First-principles data

niobium sulfide (Nb2S) (space group No. 123) by r2SCAN => root-mean-square band velocity at E_F 3.71 10⁵ m/s, plasma frequency along the a axis 4.04 eV, plasma frequency along the b axis 4.04 eV, plasma frequency ω_p along c 1.75 eV
tantalum copper germanide (Ta5CuGe2) (space group No. 140) by r2SCAN => root-mean-square band velocity at E_F 3.49 10⁵ m/s, plasma frequency along the a axis 3.36 eV, plasma frequency along the b axis 3.36 eV, plasma frequency ω_p along c 3.00 eV
TiGa3 intermetallic (space group No. 139) by r2SCAN => root-mean-square band velocity at E_F 6.46 10⁵ m/s, plasma frequency along the a axis 4.72 eV, plasma frequency along the b axis 4.72 eV, plasma frequency ω_p along c 3.07 eV
Zr2AsSe (space group No. 160) by r2SCAN => root-mean-square band velocity at E_F 4.18 10⁵ m/s, plasma frequency along the a axis 3.55 eV, plasma frequency along the b axis 3.55 eV, plasma frequency ω_p along c 4.48 eV